Calculated properties

Task: estimate the r2SCAN+rVV10 result for Fr2CoS2 (Ibam).
Answer: unit-cell volume 644.6 Å³, number of atoms in the cell 20 and volume per atom 32.23 Å³

Task: estimate the HSE06 result for Ni3InBi (Pnma).
Answer: unit cell volume 311.8 Å³, number of formula units Z 4 and volume per atom 15.59 Å³

Q: What does HSE06 give for trigonal BiAlTeO₆ (P312)?
A: The cell volume V is 111.6 Å³ and the number of formula units Z is 1.

Q: What does r2SCAN+rVV10 give for hexagonal Y₅ZnSb₃ (P6₃/mcm)?
A: The conventional cell volume (18 atoms) is 458.3 Å³.

Q: What does r²SCAN give for tetragonal ScPtAl₅ (P4/mmm)?
A: The cell volume is 120.1 Å³ and the number of formula units Z is 1.

Q: What does PBE give for Pt (Fm-3m)?
A: The unit cell volume is 62.45 Å³, the number of atoms in the cell is 4 and the volume per atom is 15.61 Å³.

Q: What does r²SCAN give for monoclinic Sr₄GeSeCl₂ (P2/m)?
A: The unit cell volume is 253.8 Å³ and the number of atoms in the cell is 8.

Task: estimate the PBE result for cubic Sr₂InTaO₆ (Fm3̄m).
Answer: unit cell volume (40 atoms) 562.0 Å³

Task: estimate the PBE result for monoclinic TiMo₂IrO₈ (P2/m).
Answer: unit cell volume 134.4 Å³, number of formula units Z 1 and volume per atom 11.20 Å³

Task: estimate the PBEsol result for rhombohedral Ga₃AlBSb₅ (R3m).
Answer: unit-cell volume (hexagonal axes) 794.4 Å³ and number of atoms in the cell 30

Q: What does r2SCAN+U give for tetragonal NiMnTeO₆ (P4₂nm)?
A: The volume of the unit cell is 185.0 Å³ and the number of atoms in the cell is 18.

Q: What does PET-OMat-S (machine-learned potential) give for triclinic Ag₃Cu₃P₂S₈ (P1)?
A: The unit cell volume is 313.2 Å³ and the number of formula units Z is 1.

Q: What does MACE-MPA-0 (machine-learned potential) give for orthorhombic In₂SeBr₃Cl (Fmm2)?
A: The volume of the unit cell is 1001 Å³, the number of atoms in the cell is 28 and the volume per atom is 35.74 Å³.

Q: What does HSE06 give for MgAu4In2 (I4/mmm)?
A: The unit cell volume (14 atoms) is 282.0 Å³.

Q: What does r²SCAN give for monoclinic MnTiVS₄ (Cm) (remark: doubtful)?
A: The unit-cell volume is 252.0 Å³ and the number of atoms in the cell is 14.

Q: What does r²SCAN give for Pd15AgBi4 (P4/mmm)?
A: The unit-cell volume (Z = 1) is 337.8 Å³.

Q: What does AM05 give for tetragonal SnGe₂Si₅ (I4̄2m)?
A: The unit cell volume is 358.7 Å³ and the number of formula units Z is 2.

Q: What does r2SCAN+rVV10 give for tetragonal SrAlPd₂Ga (I4̄m2)?
A: The unit-cell volume is 199.8 Å³, the number of atoms in the cell is 10 and the volume per atom is 19.98 Å³.

Task: estimate the PBEsol result for cubic PdFe₃ (Fm3̄m).
Answer: volume of the unit cell (Z = 4) 199.1 Å³

Q: What does r2SCAN+rVV10 give for triclinic C₆H₈O₆U (P1̄)?
A: The cell volume V is 428.0 Å³ and the number of atoms in the cell is 42.

Q: What does BLYP give for MgIrGa (I4mm)?
A: The conventional cell volume (Z = 2) is 97.85 Å³.

Task: estimate the r²SCAN result for orthorhombic BaZn₅ (Pnma).
Answer: cell volume V (24 atoms) 470.6 Å³

Q: What does MACE-MPA-0 (machine-learned potential) give for orthorhombic Ba₂Ge₃ (Imm2)?
A: The unit cell volume is 326.6 Å³, the number of atoms in the cell is 10 and the volume per atom is 32.66 Å³.

Q: What does PBEsol give for rhombohedral Co₃IrGeSi₃ (R3)?
A: The unit cell volume (hexagonal axes) is 278.5 Å³, the number of atoms in the cell is 24 and the volume per atom is 11.60 Å³.

Task: estimate the r2SCAN+U+rVV10 result for Fe7O7(OH)5 (Cm).
Answer: unit-cell volume (Z = 2) 488.2 Å³

Q: What does r²SCAN give for trigonal Sr₃Al₂TiO₈ (P3̄m1)?
A: The unit-cell volume is 182.3 Å³ and the number of formula units Z is 1.

Task: estimate the SevenNet-l3i5 (machine-learned potential) result for tetragonal Nb₂AlCN₂ (I4mm).
Answer: cell volume 125.9 Å³, number of atoms in the cell 12 and volume per atom 10.49 Å³

Q: What does r2SCAN+rVV10 give for orthorhombic MgSi₂B₁₂ (Pnma)?
A: The unit cell volume (60 atoms) is 561.6 Å³.

Q: What does r2SCAN+U give for cubic Ho₂Mn₂O₇ (Fd3̄m)?
A: The volume of the conventional unit cell (88 atoms) is 962.7 Å³ and the volume per atom is 10.94 Å³.

Task: estimate the r²SCAN result for trigonal LiAcFeH₆ (P3m1).
Answer: unit cell volume 89.09 Å³, number of formula units Z 1 and volume per atom 9.899 Å³

Task: estimate the HSE12 result for monoclinic Sr₃Ag₂Zn (P2/m).
Answer: volume of the conventional unit cell (6 atoms) 186.3 Å³

Task: estimate the PBE result for cubic TbMg (Pm3̄m).
Answer: volume of the unit cell 54.82 Å³ and number of formula units Z 1